{"compound": "LiAlO₂", "space_group": "P6₃mc", "method": "r2SCAN meta-GGA", "magnetic moment [μB per formula unit]": 0.00}
{"compound": "RaTiO₃", "space_group": "Pm-3m", "method": "r2SCAN+rVV10", "net moment per formula unit [μB]": 0.00}
{"compound": "La5CoPb3", "space_group": "P63/mcm", "method": "DFT (PBE)", "magnetic moment [μB/formula unit]": 0.00}
{"compound": "ZnSbAsO₆", "space_group": "P4₂nm", "method": "r2SCAN+rVV10", "total spin moment [μB/formula unit]": 0.00}
{"compound": "CrP4", "space_group": "Immm", "method": "vdW-DF-cx", "remark": "another spin order may be lower", "magnetic moment per formula unit [μB]": 1.66}
{"compound": "BiInO₃", "space_group": "R3c", "method": "r2SCAN meta-GGA", "magnetic moment [μB/formula unit]": 0.00}
{"compound": "Na₂Ba₂Ir₂O₉", "space_group": "C2/c", "method": "r2SCAN meta-GGA", "total magnetic moment [μB per formula unit]": 0.00}
{"compound": "Tc3C2", "space_group": "R-3m", "method": "r2SCAN meta-GGA", "net magnetic moment [μB per formula unit]": 0.00}
{"compound": "FeNiSiO4", "space_group": "Pnma", "method": "r2SCAN meta-GGA", "net moment per formula unit [μB]": 0.00}
{"compound": "CrPS₃", "space_group": "C2/m", "method": "HSE06 hybrid DFT", "remark": "other calculations of this phase find no net moment", "magnetic moment [μB per formula unit]": 3.23}
{"compound": "Li₂Cd₂Ti", "space_group": "P4/m", "method": "WC", "remark": "another spin order may be lower", "net magnetic moment [μB per formula unit]": 1.60}
{"compound": "VS", "space_group": "Fm-3m", "method": "optPBE-vdW", "remark": "not the ground state", "magnetic moment per formula unit [μB]": 2.82}
{"compound": "BeBr₂", "space_group": "Pca2₁", "method": "rev-vdW-DF2", "net moment per formula unit [μB]": 0.00}
{"compound": "LiBaMg", "space_group": "Imma", "method": "r2SCAN meta-GGA", "total magnetic moment [μB/formula unit]": 0.00}
{"compound": "TlLuZrS₆", "space_group": "Pmmm", "method": "r2SCAN+rVV10", "total spin moment per formula unit [μB]": 0.00}
{"compound": "Rb₂GeS₃", "space_group": "C2/m", "method": "HSE06 hybrid DFT", "M_tot [μB per formula unit]": 0.00}